First-principles data

At the r²SCAN+rVV10 level, Rb2Na2P2Se6 (C2/m) shows an average net Bader charge per Rb atom of 0.81 e, an average net Bader charge per Na atom of 0.85 e, an average net Bader charge per P atom of 0.47 e and an average net Bader charge per Se atom of -0.71 e.
At the r²SCAN+rVV10 level, C14H14N2O (P-1) shows an average volume per atom of 8.8 Å³/atom.
According to PBEsol, Ir4LiMgSn4 (P21/m) ((2,2) superlattice) has a mean density of states in a window of roughly ±0.4 eV centred on EF of 0.411 states/eV per atom.
According to rev-vdW-DF2, zinc silicon nitride (ZnSiN2) (R3m) (pressurized to 10 GPa) has a computed Eg of 0.91 eV.
According to r²SCAN, Ag2CaGa (R-3m) has a small-sphere absorption in water over the 400–700 nm range of 38 μm²/μm³ and a small-sphere absorption in water over the 700–1350 nm range of 3.6 μm²/μm³.
According to r²SCAN and r²SCAN+rVV10, InLa3S6 (Cmc21) has a high-frequency dielectric constant ε∞ of 5.83, an ε_ionic of 7.37, a refractive index of 2.41, an optical birefringence of 0.079, a normal-incidence reflectance below the band gap of 0.171 and an electronic polarizability of 39.3 Å³ per formula unit.
At the r²SCAN with HSE06 band edges level, a lanthanum-on-strontium substitution in InO6RhSr3 (R-3c) (remark: further charges may be stable) shows a PL FWHM (300 K, hole capture, initial charge 0) of 0.68 eV.
At the r²SCAN level, AuSr3 (P4/mmm) shows a computed SOC-corrected band gap of 0.00 eV.
At the r²SCAN level, F5Mg2O2 (Cmmm) shows a zz component of the Mg electric-field-gradient tensor in its principal axis system of -0.50 ×10²¹ V/m², a magnesium electric field gradient (EFG) asymmetry parameter of 0.02, a Mg quadrupolar coupling constant CQ (absolute value) of 2.39 MHz, a highest Mg NQR frequency of 0.717 MHz, a zz component of the O electric-field-gradient tensor in its principal axis system of -15.6 ×10²¹ V/m² and an oxygen electric field gradient (EFG) asymmetry parameter of 0.18.
According to r²SCAN, CrCo14Ni (P4/mmm) has a zz component of the Cr electric-field-gradient tensor in its principal axis system of -0.97 ×10²¹ V/m², a chromium electric field gradient (EFG) asymmetry parameter of 0.00, a Cr quadrupolar coupling constant CQ (absolute value) of 3.51 MHz, a highest Cr NQR frequency of 1.76 MHz, a zz component of the Ni electric-field-gradient tensor in its principal axis system of -0.88 ×10²¹ V/m² and a nickel electric field gradient (EFG) asymmetry parameter of 0.00.
At the optB86b-vdW level, TaTe3 (Cmcm) shows a net spin moment of 0.00 μB per atom.
At the r²SCAN level, a (11-20)-oriented AgBi3Zr5 surface (P63/mcm) shows a surface energy per unit area of 1.23 J m-2.